Computed values

formula & space group & functional & remark & result \\
\hline
monoclinic Ni3Sc2Ge2 & No. 8 & BEEF-vdW & - & volume of the unit cell (14 atoms) 213.2 Å³ \\
ordered Hf0.5Zr0.5O2 & No. 4 & SevenNet-l3i5+D3(BJ) (machine-learned potential) & - & volume of the unit cell (12 atoms) 140.7 Å³; volume per atom 11.72 Å³ \\
cubic ordered ZnSe0.25S0.75 & No. 215 & r2SCAN+rVV10 & - & volume of the unit cell 160.6 Å³; number of atoms in the cell 8 \\
orthorhombic FeLa & No. 69 & r2SCAN+rVV10 & - & volume of the unit cell (16 atoms) 417.3 Å³; volume per atom 26.08 Å³ \\
Cu2TiSe3 & C2/m & r²SCAN & - & volume of the unit cell (24 atoms) 469.0 Å³ \\
Ruddlesden-Popper ZrBa2O4 & - & r²SCAN & - & volume of the unit cell 237.3 Å³; number of formula units Z 2 \\
monoclinic VTiTa2O8 & No. 8 & PBEsol & - & volume of the unit cell (24 atoms) 304.5 Å³; volume per atom 12.69 Å³ \\
monoclinic ordered NbAs0.25P0.75 & No. 8 & PET-OMat-S (machine-learned potential) & - & volume of the unit cell (16 atoms) 265.5 Å³; volume per atom 16.59 Å³ \\
rhombohedral Ti2FeLiO6 & No. 146 & Hartree-Fock & not the ground state & volume of the unit cell (hexagonal axes, Z = 3) 305.4 Å³; volume per atom 10.18 Å³ \\
triclinic LuBiB2O6 & No. 2 & r²SCAN & - & volume of the unit cell (20 atoms) 236.2 Å³ \\
B2Al2N3As & Cmm2 & PBEsol & - & volume of the unit cell 163.7 Å³; number of atoms in the cell 16; volume per atom 10.23 Å³ \\
tetragonal Ta2Fe2BaO9 & No. 139 & PBE+U & - & volume of the unit cell (Z = 2) 409.9 Å³ \\
tetragonal AlZn5Ag2Mg2 & No. 127 & r²SCAN & - & volume of the unit cell (Z = 2) 336.4 Å³ \\
hexagonal Ga6Ni3Y2 & No. 189 & r²SCAN & - & volume of the unit cell (Z = 1) 186.7 Å³ \\
C40 CrSi2 & - & SevenNet-l3i5 (machine-learned potential) & - & volume of the unit cell 107.0 Å³; number of atoms in the cell 9 \\
Ag2In2STe3 & C2 & TM & doubtful: this method may have relaxed the cell to another structure than the given one & volume of the unit cell 477.1 Å³; number of formula units Z 2 \\
rhombohedral ordered In0.6Ga0.4P & No. 160 & SevenNet-0 (machine-learned potential) & - & volume of the unit cell (hexagonal axes) 725.4 Å³; number of atoms in the cell 30 \\
ScGaAl2N4 & P4mm & PET-MAD-S 1.6 (machine-learned potential) & - & volume of the unit cell 75.03 Å³; number of formula units Z 1 \\
β-PbO2 & - & r2SCAN+D4 & - & volume of the unit cell (6 atoms) 84.00 Å³ \\
tetragonal NbCs2O3F & No. 107 & LDA & - & volume of the unit cell (Z = 2) 240.8 Å³ \\
trigonal GeSi3 & No. 156 & SevenNet-l3i5 (machine-learned potential) & - & volume of the unit cell 254.6 Å³; number of formula units Z 3 \\
monoclinic GaAuTe2 & No. 12 & PBE & - & volume of the unit cell 199.8 Å³; number of formula units Z 2 \\
monoclinic CdSbO2F & No. 11 & rVV10 & - & volume of the unit cell (10 atoms) 160.3 Å³ \\
chalcopyrite ZnGeP2 & I-42d & r²SCAN & - & volume of the unit cell 318.2 Å³; number of formula units Z 4 \\
cubic Ni7Nb & No. 225 & r²SCAN & doubtful & volume of the unit cell (32 atoms) 362.9 Å³ \\
orthorhombic Mo2O3 & No. 61 & r2SCAN+U & - & volume of the unit cell (Z = 8) 473.2 Å³ \\
tetragonal CoFe3Hf4 & No. 123 & HSE12s & doubtful & volume of the unit cell (8 atoms) 141.7 Å³; volume per atom 17.71 Å³ \\
Ni4Cu3 & I4/mmm & EAM (force field) & - & volume of the unit cell 159.8 Å³; number of atoms in the cell 14; volume per atom 11.42 Å³ \\
monoclinic Sc3AsTe3 & No. 11 & r2SCAN+rVV10 & - & volume of the unit cell 372.7 Å³; number of atoms in the cell 14 \\
monoclinic Mo2Nb4ZrHfC6 & No. 6 & HSE06 & - & volume of the unit cell (14 atoms) 172.9 Å³; volume per atom 12.35 Å³ \\
hexagonal MoSnSe2Te2 & No. 187 & PBE+D3(BJ) & - & volume of the unit cell (6 atoms) 143.2 Å³ \\
trigonal NbCuF6 & No. 149 & r²SCAN & - & volume of the unit cell (8 atoms) 106.4 Å³ \\